[DFT-LDA] ZrVFe4Sn2 (space group P4/mmm, tetragonal) (remark: the magnetic order is undecided): total magnetic moment = 0.00 μB/formula unit
[vdW-DF2] orthorhombic WTe2: magnetic moment = 0.00 μB per formula unit
[hybrid DFT (HSE06)] MnCl2 (space group Fm-3m, cubic) (remark: not the ground state): total magnetization per formula unit = 5.00 μB
[DFT (r2SCAN)] Fe6ZnAs (space group Fm-3m, cubic): magnetic moment = 15.97 μB per formula unit
[DFT (r2SCAN)] SmIn2O4Cl (space group P4/mmm, tetragonal) (remark: another spin order may be lower): total magnetic moment = 4.89 μB/formula unit
[DFT (PBEsol)] BaCe2O4 (space group Cmcm, orthorhombic) (remark: other calculations of this phase find no net moment): total magnetic moment = 1.70 μB per formula unit
[r2SCAN+rVV10] Hg2Se (space group C2/c, monoclinic): total spin moment per formula unit = 0.00 μB
[hybrid DFT (HSE06)] MoGeAs (space group Pnma): magnetic moment = 0.00 μB/formula unit